First-principles data

When Ga2Al3Sb5 (No. 119) is calculated with PBE+D4, the cell volume is 579.8 Å³ and the number of atoms in the cell is 20. When RuRh (R-3m) is calculated with MACE-MPA-0 (machine-learned potential), the unit cell volume (hexagonal axes, 6 atoms) is 84.40 Å³. When Ba2Nb3WO12 (No. 166) is calculated with r2SCAN+U, the volume of the conventional unit cell (hexagonal axes, 54 atoms) is 847.3 Å³. When SnMn4Se2Te3 (No. 119) is calculated with PBEsol, the unit-cell volume is 587.1 Å³, the number of atoms in the cell is 20 and the volume per atom is 29.35 Å³.